DFT results

crystal & space group & case & method & remark & result \\
\hline
BiO$_9$Pa$_2$Rb$_3$ & P$\bar{3}$m1 & - & r2SCAN & - & Pa 6d orbital occupancy per atom 1.7; barycentre of the filled part of the Pa 6d band referenced to the valence band edge E$_v$ -2.56 eV; Pa 5f orbital occupancy per atom 1.5; barycentre of the filled part of the Pa 5f band referenced to the valence band edge E$_v$ -1.52 eV; O 2p orbital occupancy per atom 4.8; barycentre of the filled part of the O 2p band referenced to the valence band edge E$_v$ -1.57 eV \\
AgSSeY & R3m & using the NaYSSe cell parameters & PBEsol & - & lowest ω$_{opt}$(Γ) (< 0 if imaginary) -31.92 cm⁻¹ \\
AlCsSe$_3$Yb & Cmcm & - & r2SCAN+rVV10 & - & CIELAB lightness L* 45; CIELAB a* (+ red, − green) 1; CIE 1976 b* coordinate -1; C*$_{ab}$ 2 \\
BCs$_3$F$_6$ & Cmc2$_1$ & - & r2SCAN & - & convex hull distance ΔE$_{hull}$ 55 meV per atom; E$_{coh}$ 4.39 eV atom⁻¹; ρ$_{calc}$ 3.52 g/cc \\
Cl$_3$Sn & C2/m & at a pressure of 4 GPa & rVV10 & doubtful: the cells may differ in a second way, such as a distortion that only some of them made, so their differences needn't come from the stated change; without LO-TO splitting & top zone-centre optical mode 351 cm⁻¹ \\
ZrHf2GeO8 & Cm & - & r2SCAN & - & ρ$_{calc}$ 6.837 g/cc; nearest-neighbor distance averaged over all atoms 1.971 angstrom; a 11.05 angstrom; b 3.927 angstrom; unit-cell parameter c 7.773 angstrom; interaxial angle β in the conventional cell 110.8 degrees \\
AgGa$_{12}$Zn$_3$ & C2/m & - & r2SCAN & - & main component V$_{zz}$ of the EFG tensor at Ag -3.96 ×10²¹ V/m²; asymmetry parameter of the electric field gradient at Ag 0.53 \\
AgAsF$_6$Se$_3$ & C2/m & - & r2SCAN+rVV10 & - & average Bader volume of Ag 20.5 Å3; average Bader volume of As 5.0 Å3; average Bader volume of Se 24.6 Å3; average Bader volume of F 14.0 Å3 \\
Ca$_2$GeN$_4$Si & I$\bar{4}$ & oxygen at the nitrogen position, μ$_i$ fixed by the host's decomposition phases & r2SCAN with HSE06 band edges & - & defect formation energy E^f for a mid-gap Fermi level 1.58 eV \\
orthorhombic As$_2$Si & - & temperature: 300, bands: hse06, carriers: holes, doping: 19 & r2SCAN's bands fitted to HSE06's (with spin-orbit coupling) & - & energy gap E$_g$ of the band structure used, at the HSE06+SOC level 1.73 eV \\
Au$_2$GaLaMg & I$\bar{4}$m2 & - & r2SCAN & - & interband ε$_2$ at 3 eV 11; interband ε$_2$ at 5 eV 5.9 \\
Mn2CrSbO6 & P21/c & - & r2SCAN+U & - & rms vibrational amplitude of manganese along a single axis at T = 0 K 0.045 angstrom; rms vibrational amplitude of chromium along a single axis at T = 0 K 0.036 angstrom; rms vibrational amplitude of antimony along a single axis at T = 0 K 0.028 angstrom; rms vibrational amplitude of oxygen along a single axis at T = 0 K 0.056 angstrom \\
In(101)/ThO$_2$(111) & - & - & r2SCAN+rVV10 with HSE06 band edges & - & E$_c$ − E$_F$ at the interface 2.14 eV \\
B$_4$CO$_4$ & I$\bar{4}$ & - & PBEsol & without LO-TO splitting & top zone-centre optical mode 1159 cm⁻¹ \\
Ba3AgBiO6 & R-3c & - & r2SCAN & - & static dielectric constant ε$_0$ 16.5 \\
GeS(001)/InSb(110) interface & - & - & r2SCAN+rVV10 & - & separation work 0.31 J/m2; minimum distance across the interface d$_{min}$ 2.57 angstrom; interfacial dipole 0.20 eV \\
Ba$_2$O$_6$ScTa & Amm2 & - & PET-OMAD-S (machine-learned potential) & doubtful & lowest ω$_{opt}$(Γ) (< 0 if imaginary) 33.29 cm⁻¹ \\
BeP$_4$Si$_2$Zn & I$\bar{4}$ & free carriers (electrons) & HSE06 + spin-orbit coupling & - & Seebeck coefficient (1e+18 cm⁻³ doping, 600 K) -591 uV/K; Seebeck coefficient (1e+19 cm⁻³ doping, 600 K) -394 uV/K; Seebeck coefficient (1e+20 cm⁻³ doping, 600 K) -205 uV/K; Seebeck coefficient (1e+21 cm⁻³ doping, 600 K) -69 uV/K \\
Cu$_2$Se$_2$SiTe$_2$Zn & C2 & calculated at 300 K & r2SCAN & - & wavenumber below which vibrational modes carry 50% of the heat current 33 cm⁻¹; wavenumber below which vibrational modes carry 90% of the heat current 73 cm⁻¹ \\
BaO$_6$TeTi & P312 & - & r2SCAN & - & average Bader volume of Ba 25.8 Å3; average Bader volume of Ti 6.9 Å3; average Bader volume of Te 8.6 Å3; average Bader volume of O 15.8 Å3 \\
alpha-Cu3V2O8 & P-1 & Be substituting for Cu (5-fold site), 1 in 6 & r2SCAN+D3(BJ)-ATM & - & net spin magnetic moment per cell 5 μ_B; largest on-site spin moment 0.706 μ_B \\
Cu$_5$SnY$_{12}$ & Immm & - & r2SCAN & - & formation energy -0.25 eV atom⁻¹ \\
C$_3$Ge$_2$Si & P3m1 & - & OFR2 & - & computed energy band gap 1.46 eV \\
NiIrO4 & P2/c & - & r2SCAN+U shifted to the HSE06 gap & - & long-wavelength index of refraction 3.50; high-frequency dielectric constant 12.3; refractive index n (λ = 589 nm) 4.03; optical birefringence (λ → ∞) 0.125; 589 nm birefringence 0.683; direct optical absorption onset E$_{onset}$ at 1 μm⁻¹ 1.27 eV \\
Li$_2$Se(111)/InP(111)A interface, fit 3 & - & - & r2SCAN+rVV10 & - & separation work 0.789 J/m2; minimum distance across the interface d$_{min}$ 2.48 angstrom; interfacial dipole -1.23 eV \\
RbMnSe2 & I-4m2 & - & r2SCAN+rVV10 & - & stiffness coefficient c$_{11}$ 52.2 GPa; stiffness coefficient c$_{12}$ 15.1 GPa; stiffness coefficient c$_{13}$ 28.8 GPa; stiffness coefficient c$_{33}$ 45.9 GPa; stiffness coefficient c$_{44}$ 21.8 GPa; stiffness coefficient c$_{66}$ 12.3 GPa \\
H$_6$Mg$_3$Pt & Cmc2$_1$ & - & r2SCAN & - & convex hull distance ΔE$_{hull}$ 119 meV per atom; E$_{coh}$ 2.74 eV atom⁻¹; ρ$_{calc}$ 4.73 g/cc; heat of formation with spin-orbit effects included -0.249 eV atom⁻¹ \\
YPO2S & P3m1 & - & PBEsol & - & volume 14.9 Å³/atom \\
V2CrMo2 & I4mm & - & HISS & - & near-Fermi-level density of states (DOS, window half-width ≈ 0.4 eV) 0.524 states/eV per atom; energy relative to the composition-weighted average of V$_2$Cr$_3$ and V$_2$Mo$_3$ in their I4/mmm forms 22.41 meV per atom \\
arsenopyrite-type RuSbTe & P2$_1$/c & calculated at 300 K & r2SCAN & - & lattice thermal conductivity along the a axis within a single 100 nm grain 8.9 W m⁻¹ K⁻¹; κ$_L$ along b in a single 100 nm grain 9.5 W m⁻¹ K⁻¹; intragrain lattice thermal conductivity along c for a grain size of 100 nm 9.1 W m⁻¹ K⁻¹ \\
stannite Cu2ZnGeS4 & I-42m & +1.6% uniaxial strain along [001] & MACE-MPA-0+D3(BJ) (machine-learned potential) & - & lowest ω$_{opt}$(Γ) (< 0 if imaginary) 73.65 cm⁻¹ \\
OsSnTh$_2$ & Fm$\bar{3}$m & - & r2SCAN+rVV10 & - & volume 25.3 Å³/atom \\